B2 AlRh by PBEsol → volume of the unit cell 26.27 Å³, number of atoms in the cell 2
F in C2/m, no. 12 by rVV10 → cell volume V (4 atoms) 55.51 Å³, volume per atom 13.88 Å³
Te₂MoO₉ in Cmmm, no. 65 by PET-OMat-S (machine-learned potential) → volume of the conventional unit cell (24 atoms) 359.5 Å³, volume per atom 14.98 Å³
VFe2C in Pna21 by SevenNet-0 (machine-learned potential) → cell volume V (Z = 4) 159.6 Å³
Ru₂Lu in Fd-3m, no. 227 by WC → unit cell volume 402.1 Å³, number of formula units Z 8, volume per atom 16.75 Å³
Al₂Ag₃Ca in Cmmm, no. 65 by HSE06 → unit cell volume (Z = 2) 238.8 Å³
Sn₂SI₂ in C2/m, no. 12 by HSEsol → conventional cell volume (20 atoms) 704.4 Å³
TiO₂ in C2/m, no. 12 by HSE06 → unit cell volume (Z = 6) 208.9 Å³
YScSe2 in P4/mmm by r2SCAN+rVV10 → unit-cell volume 88.29 Å³, number of formula units Z 1, volume per atom 22.07 Å³
WIr2Co in I4/mmm by MACE-MPA-0 (machine-learned potential) → unit cell volume 111.8 Å³, number of formula units Z 2
MnAlZrO5 in P-1 by r2SCAN+U → unit-cell volume 361.9 Å³, number of atoms in the cell 32
TaKN₂ in P4/nmm, no. 129 by r2SCAN+rVV10 → volume of the conventional unit cell 133.9 Å³, number of atoms in the cell 8
In₃AlAs₂Bi₂ in Cm, no. 8 by PBE → cell volume V 520.6 Å³, number of formula units Z 2
Ge₇Si₅ in P3m1, no. 156 by LAK → volume of the unit cell (Z = 1) 269.7 Å³
Pb₄SbBiO in I4mm, no. 107 by AM05 → conventional cell volume 397.7 Å³, number of formula units Z 2, volume per atom 28.41 Å³
SrCd15Zn16Se32 in I-4m2 by HSEsol → volume of the unit cell (128 atoms) 3238 Å³, volume per atom 25.30 Å³
Sc3Ru2Fe in P4/mmm by PBEsol → unit-cell volume (6 atoms) 94.27 Å³, volume per atom 15.71 Å³
GaF₃ in R-3c, no. 167 by HSE06 → conventional cell volume (hexagonal axes, 24 atoms) 293.4 Å³
HfCu₃LiS₄ in P-43m, no. 215 by PBE → conventional cell volume (Z = 1) 177.8 Å³
AuPdLa₂Si₄ in Amm2, no. 38 by PBEsol → unit-cell volume (16 atoms) 315.8 Å³
In₆P₂As₃Sb in Cm, no. 8 by PET-MAD-S 1.6 (machine-learned potential) → unit cell volume (Z = 2) 682.4 Å³
CdLiBO₃ in P-1, no. 2 by r2SCAN+D4 → volume of the conventional unit cell 129.9 Å³, number of formula units Z 2
Cu₂BeGeSe₄ in I-4, no. 82 by r2SCAN+D3(BJ) → unit cell volume 318.3 Å³, number of formula units Z 2
V₂CrCN₂ in I4/mmm, no. 139 by PBEsol (remark: not the ground state) → conventional cell volume (12 atoms) 101.9 Å³, volume per atom 8.490 Å³